First-principles data

triclinic C12H12CdCl2N2O2 (P-1), Va_C center, site multiplicity 2, Wyckoff letter i, coordinates 0.41, 0.83, 0.52; DD-RSH-CAM (remark: further charges may be stable); ε(+/0) − E_v 0.87 eV; E_c − ε(+/0) 4.09 eV
CuAlP2Se6 (R3), interstitial H; r²SCAN+rVV10 with HSE06 band edges; ε(+/−) − E_v 1.19 eV; E_c − ε(+/−) 1.08 eV
tetragonal AgMgAsO4 (I-4), Mg_As center; DFT-HSE06; ε(0/−) − E_v 1.51 eV; E_c − ε(0/−) 2.00 eV; ε(−/2−) − E_v 2.88 eV; E_c − ε(−/2−) 0.64 eV
monoclinic ordered Hf0.5Ti0.5O2 (P2/c), Ti_Hf center; DFT-HSE06; ε(0/−) − E_v 3.29 eV; E_c − ε(0/−) 1.54 eV
orthorhombic BaGa2Se4 (Cccm), Se_Ga center; DFT-HSE06 (remark: further charges may be stable); ε(−/2−) − E_v 2.35 eV; E_c − ε(−/2−) 0.46 eV; ε(2−/3−) − E_v 2.55 eV; E_c − ε(2−/3−) 0.26 eV
monoclinic SrLaMgTaO6 (Pc), Co_Mg center; r²SCAN with HSE06 band edges (remark: further charges may be stable); ε(3+/2+) − E_v 0.87 eV; E_c − ε(3+/2+) 4.93 eV; ε(2+/+) − E_v 1.44 eV; E_c − ε(2+/+) 4.36 eV; ε(+/0) − E_v 2.41 eV; E_c − ε(+/0) 3.39 eV
tetragonal Mg3BN3 (P4/mmm), Li_Mg center, Wyckoff site 2h, x = 0.5, y = 0.5, z = 0.26; r²SCAN with HSE06 band edges (remark: further charges may be stable); ε(0/−) − E_v 0.60 eV; E_c − ε(0/−) 0.66 eV
orthorhombic La2Zn2O5 (Pnma), F_O center, Wyckoff position 8d at (0.21, 0.52, 0.29); r²SCAN with HSE06 band edges; ε(+/−) − E_v 2.96 eV; E_c − ε(+/−) 0.44 eV
monoclinic Bi10O12(SeO4)3 (C2), F_O center, crystallographic site 4c, frac. coords. [0.22, 0.28, 0.31]; DFT-HSE06; ε(+/−) − E_v 1.92 eV; E_c − ε(+/−) 1.99 eV
HgBeS2 (I-42d), interstitial S; DFT-HSE06; ε(2+/+) − E_v 0.52 eV; E_c − ε(2+/+) 1.98 eV; ε(+/0) − E_v 0.86 eV; E_c − ε(+/0) 1.63 eV
monoclinic ZrO2 (P2_1/c), Hf_Zr-Ti_Zr complex; PBE0; ε(+/0) − E_v 0.68 eV; ε(0/−) − E_v 4.08 eV; ε(−/2−) − E_v 5.50 eV
AlVO4 (C2/m), interstitial O; r²SCAN with HSE06 band edges; ε(2+/+) − E_v 1.04 eV; E_c − ε(2+/+) 2.83 eV; ε(+/0) − E_v 1.68 eV; E_c − ε(+/0) 2.19 eV; ε(0/2−) − E_v 2.26 eV; E_c − ε(0/2−) 1.61 eV
α-Al2O3 (R-3c), Hf_Al-La_Al complex; DFT-HSE06; ε(2+/+) − E_v 0.45 eV; E_c − ε(2+/+) 7.65 eV; ε(+/0) − E_v 6.62 eV; E_c − ε(+/0) 1.48 eV; ε(0/−) − E_v 7.36 eV; E_c − ε(0/−) 0.74 eV
kesterite Cu2BeSnSe4, vanadium incorporated on the tin sublattice; r²SCAN with HSE06 band edges; ε(+/0) − E_v 0.16 eV; E_c − ε(+/0) 1.04 eV; ε(0/−) − E_v 0.69 eV; E_c − ε(0/−) 0.51 eV
wurtz-kesterite Ag2CdSnS4, Va_Cd center; DFT-HSE06; ε(0/2−) − E_v 0.83 eV; E_c − ε(0/2−) 0.75 eV
bixbyite In2O3 (Ia-3), Ge on In's site next to N on O's site; DFT-HSE06; ε(3+/0) − E_v 1.58 eV; E_c − ε(3+/0) 1.03 eV
rhombohedral Ba3Sc4O9 (R-3m), Sc_Ba center, crystallographic site 6c, frac. coords. [0, 0, 0.42]; DFT-HSE06; ε(+/0) − E_v 4.08 eV; E_c − ε(+/0) 0.87 eV; ε(0/−) − E_v 4.68 eV; E_c − ε(0/−) 0.28 eV
La2SiO5 (C2/c), N on O's site, site 8f at 0.12 0.22 0.31; DFT-HSE06; ε(+/0) − E_v 1.27 eV; E_c − ε(+/0) 5.01 eV; ε(0/−) − E_v 2.18 eV; E_c − ε(0/−) 4.10 eV
o'-P2O5 (Pnma), C on O's site, site 8d at 0.13 0.0 0.29; DFT-HSE06; ε(2+/+) − E_v 0.56 eV; E_c − ε(2+/+) 6.88 eV; ε(+/0) − E_v 2.85 eV; E_c − ε(+/0) 4.59 eV; ε(0/−) − E_v 4.56 eV; E_c − ε(0/−) 2.87 eV
Aurivillius-phase Bi2W2O9 (Pbcn), N_O center, Wyckoff position 8d at (0.09, 0.47, 0.99); DFT-HSE06; ε(3+/2+) − E_v 0.78 eV; E_c − ε(3+/2+) 2.79 eV
zinc-blende CdTe (F-43m), Te on Cd's site; r²SCAN+rVV10 with HSE06 band edges; ε(−/2−) − E_v 1.32 eV; E_c − ε(−/2−) 0.25 eV
SrZn2O3 (Immm), interstitial H; r²SCAN with HSE06 band edges; ε(+/−) − E_v 2.82 eV; E_c − ε(+/−) 0.17 eV
InNbO4 (P2/c), Ti on Nb's site; r²SCAN with HSE06 band edges (remark: further charges may be stable); ε(3+/+) − E_v 0.79 eV; E_c − ε(3+/+) 4.02 eV
ordered Hf0.5Zr0.5O2 (Pc), Sr_Hf-Y_Hf complex, compositionally ordered alloy; DFT-HSE06 (remark: the host may rearrange around Sr_Hf–Y_Hf(+1)); ε(+/0) − E_v 0.66 eV; E_c − ε(+/0) 4.92 eV
triclinic TeSe3O (P1), F_O center, site at 0.77 0.61 0.89, multiplicity 1, Wyckoff letter a; r²SCAN+rVV10 with HSE06 band edges (remark: further charges may be stable); ε(+/−) − E_v 0.94 eV; E_c − ε(+/−) 0.90 eV
monoclinic BaIn2O4 (P2_1/c), Sn_In center, atomic position 4e: 0.08, 0.24, 0.19; DD-RSH-CAM; ε(+/0) − E_v 3.91 eV; E_c − ε(+/0) 0.00 eV
cubic Mg6SnO8 (Fm-3m), Mg_Sn center; DFT-HSE06 (remark: further charges may be stable; The perfect crystal gains by a distortion that a defect or a carrier set off in another calculation, so it is probably unstable at 0 K, and these numbers are for the undistorted form); ε(−/2−) − E_v 1.68 eV; E_c − ε(−/2−) 3.90 eV
monoclinic BaCa5Te6 (C2/m), Li_Ca center, Wyck. 2d, x/a = 0, y/b = 0.5, z/c = 0.5; r²SCAN+rVV10 with HSE06 band edges (remark: further charges may be stable); ε(0/−) − E_v 0.10 eV; E_c − ε(0/−) 2.16 eV
AgGaTe2 (I-42d), Pm on Ag's site; DFT-HSE06 (remark: further charges may be stable; 4f levels left out); ε(2+/0) − E_v 0.79 eV; E_c − ε(2+/0) 0.49 eV
trigonal BaMg2P2 (P-3m1), Va_P center; DD-RSH-CAM (remark: further charges may be stable); ε(3+/2+) − E_v 0.26 eV; E_c − ε(3+/2+) 1.73 eV; ε(2+/+) − E_v 0.74 eV; E_c − ε(2+/+) 1.24 eV; ε(+/0) − E_v 1.96 eV; E_c − ε(+/0) 0.03 eV
orthorhombic Cu2ZnGeSe2S2 (Pmn2_1), Va_Ge center; DFT-HSE06; ε(2+/+) − E_v 0.24 eV; E_c − ε(2+/+) 1.22 eV; ε(+/−) − E_v 0.64 eV; E_c − ε(+/−) 0.81 eV
ZrSiO4 (I41/amd), P on Si's site; PBE0; ε(+/−) − E_v 6.00 eV